r2SCAN+U predicts that hexagonal CuCrO₂ (copper(I) chromite) (P6₃/mmc, hexagonal) has a total magnetic moment of 0.00 μB/formula unit.